DFT results

r2SCAN+SOC run on La2BiInO7 (lanthanum bismuth indium oxide) [Imma] finished: Seebeck coefficient α at 900 K without doping = -491 uV/K
r2SCAN+SOC run on Cd3Te2Se [Cc] (remark: The undoped crystal's own electrons and holes change the coefficient by 10 μV/K or more up to 10¹⁸ per cm³ at 900 K, and the second set's often at heavier doping and lower temperature too. Those values hang on the gap, and on giving electrons and holes the same relaxation time. r2SCAN usually makes a gap too narrow. HSE06 gives these bands a gap of 1.23 eV) finished: Seebeck coefficient α at 600 K without doping = -552 uV/K, Seebeck coefficient α at 900 K without doping = -368 uV/K
r2SCAN+SOC run on Ge7Si9 [Pm] (remark: The undoped crystal's own electrons and holes change the coefficient by 10 μV/K or more up to 10¹⁸ per cm³ at 600 K and up to 10¹⁹ at 900 K, and the second set's often at heavier doping and lower temperature too. Those values hang on the gap, and on giving electrons and holes the same relaxation time. r2SCAN usually makes a gap too narrow. HSE06 gives these bands a gap of 0.95 eV) finished: intrinsic Seebeck coefficient along the direction of highest electrical conductivity at 300 K = 281 uV/K, intrinsic Seebeck coefficient along the direction of highest electrical conductivity at 600 K = 101 uV/K, intrinsic Seebeck coefficient along the direction of highest electrical conductivity at 900 K = 58 uV/K, S (undoped, second-best conducting axis, 300 K) = -207 uV/K, S (undoped, second-best conducting axis, 600 K) = -54 uV/K, S (undoped, second-best conducting axis, 900 K) = -13 uV/K
r2SCAN+SOC run on SrGa2As2 (strontium gallium arsenide) [P2/m] (remark: The undoped crystal's own electrons and holes change the coefficient by 10 μV/K or more up to 10¹⁹ per cm³ at 900 K, and the second set's often at heavier doping and lower temperature too. Those values hang on the gap, and on giving electrons and holes the same relaxation time. r2SCAN usually makes a gap too narrow. HSE06 gives these bands a gap of 0.83 eV) finished: intrinsic Seebeck coefficient along the direction of highest electrical conductivity at 600 K = -429 uV/K, intrinsic Seebeck coefficient along the direction of highest electrical conductivity at 900 K = -322 uV/K, S (undoped, second-best conducting axis, 300 K) = -777 uV/K, S (undoped, second-best conducting axis, 600 K) = 64 uV/K, S (undoped, second-best conducting axis, 900 K) = 144 uV/K
HSE06+SOC run on cubic Cu3N finished: Seebeck coefficient α at 600 K without doping = -440 uV/K, Seebeck coefficient α at 900 K without doping = -334 uV/K
r2SCAN+SOC run on ScIrGe [Pnma] (remark: The undoped crystal's own electrons and holes change the coefficient by 10 μV/K or more up to 10²¹ per cm³ at 300 K, up to 10²¹ at 600 K and up to 10²¹ at 900 K, and the second set's often at heavier doping and lower temperature too. Those values, of which some even have their sign reversed, hang on the overlap, and on giving electrons and holes the same relaxation time. HSE06 gives these bands no gap) finished: thermopower S (undoped, a direction, 300 K) = -56 uV/K, thermopower S (undoped, a direction, 600 K) = -88 uV/K, thermopower S (undoped, a direction, 900 K) = -102 uV/K, Seebeck tensor component Sbb at 300 K without doping = -21 uV/K, Seebeck tensor component Sbb at 600 K without doping = -30 uV/K, Seebeck tensor component Sbb at 900 K without doping = -26 uV/K
HSE06+SOC run on AuO (gold oxide) [C2/c] finished: intrinsic Seebeck coefficient along the direction of highest electrical conductivity at 300 K = 86 uV/K, intrinsic Seebeck coefficient along the direction of highest electrical conductivity at 600 K = 60 uV/K, intrinsic Seebeck coefficient along the direction of highest electrical conductivity at 900 K = 52 uV/K, S (undoped, second-best conducting axis, 300 K) = 22 uV/K, S (undoped, second-best conducting axis, 600 K) = -30 uV/K, S (undoped, second-best conducting axis, 900 K) = -66 uV/K
r2SCAN+SOC run on chalcopyrite MgGeSb2 (remark: The undoped crystal's own electrons and holes change the coefficient by 10 μV/K or more up to 10¹⁸ per cm³ at 600 K and up to 10¹⁹ at 900 K, and the second set's often at heavier doping and lower temperature too. Those values hang on the gap, and on giving electrons and holes the same relaxation time. r2SCAN usually makes a gap too narrow. HSE06 gives these bands a gap of 0.87 eV) finished: thermopower S (undoped, a direction, 300 K) = -260 uV/K, thermopower S (undoped, a direction, 600 K) = -129 uV/K, thermopower S (undoped, a direction, 900 K) = -73 uV/K, intrinsic c-axis thermopower at 300 K = 330 uV/K, intrinsic c-axis thermopower at 600 K = 21 uV/K, intrinsic c-axis thermopower at 900 K = -9 uV/K
r2SCAN+SOC run on Sr2MgBiP (strontium magnesium bismuth phosphide) [Cmc21] (remark: The undoped crystal's own electrons and holes change the coefficient by 10 μV/K or more up to 10¹⁸ per cm³ at 900 K, and the second set's often at heavier doping and lower temperature too. Those values hang on the gap, and on giving electrons and holes the same relaxation time. r2SCAN usually makes a gap too narrow. HSE06 gives these bands a gap of 0.95 eV) finished: thermopower S (undoped, a direction, 600 K) = -103 uV/K, thermopower S (undoped, a direction, 900 K) = -130 uV/K, Seebeck tensor component Sbb at 600 K without doping = 189 uV/K, Seebeck tensor component Sbb at 900 K without doping = 131 uV/K, intrinsic c-axis thermopower at 600 K = 39 uV/K
r2SCAN+SOC run on Al2ScCON [R-3m] (remark: The undoped crystal's own electrons and holes change the coefficient by 10 μV/K or more up to 10¹⁹ per cm³ at 600 K and up to 10²⁰ at 900 K, and the second set's often at heavier doping and lower temperature too. Those values hang on the gap, and on giving electrons and holes the same relaxation time. r2SCAN usually makes a gap too narrow. HSE06 gives these bands a gap of 1.08 eV) finished: thermopower S (undoped, a direction, 300 K) = 413 uV/K, thermopower S (undoped, a direction, 600 K) = 232 uV/K, thermopower S (undoped, a direction, 900 K) = 157 uV/K, intrinsic c-axis thermopower at 300 K = -895 uV/K, intrinsic c-axis thermopower at 600 K = -517 uV/K, intrinsic c-axis thermopower at 900 K = -390 uV/K
r2SCAN+SOC run on ZrCuSiAs-type LaZnAsO [P4/nmm] (remark: The undoped crystal's own electrons and holes change the coefficient by 10 μV/K or more up to 10¹⁸ per cm³ at 900 K, and the second set's often at heavier doping and lower temperature too. Those values hang on the gap, and on giving electrons and holes the same relaxation time. r2SCAN usually makes a gap too narrow. HSE06 gives these bands a gap of 1.21 eV) finished: Seebeck coefficient α at 600 K without doping = -264 uV/K, Seebeck coefficient α at 900 K without doping = -176 uV/K
HSE06+SOC run on SnHgAg2Te3S [Cm] finished: Seebeck coefficient α at 300 K without doping = -402 uV/K, Seebeck coefficient α at 600 K without doping = -242 uV/K, Seebeck coefficient α at 900 K without doping = -182 uV/K
HSE06+SOC run on BaCuAs (barium copper arsenide) [P-6m2] finished: thermopower S (undoped, a direction, 600 K) = 317 uV/K, thermopower S (undoped, a direction, 900 K) = 219 uV/K, intrinsic c-axis thermopower at 600 K = 19 uV/K, intrinsic c-axis thermopower at 900 K = -44 uV/K
HSE06+SOC run on Li3Zn2Sn4 intermetallic [P63/mmc] finished: Seebeck coefficient α at 600 K without doping = 13 uV/K, Seebeck coefficient α at 900 K without doping = 22 uV/K
r2SCAN+SOC run on K2PdC2 (potassium palladium carbide) [P-3m1] finished: thermopower S (undoped, a direction, 900 K) = -926 uV/K, intrinsic c-axis thermopower at 900 K = 19 uV/K
r2SCAN+SOC run on CuLaOSe [P4/nmm] finished: thermopower S (undoped, a direction, 900 K) = -367 uV/K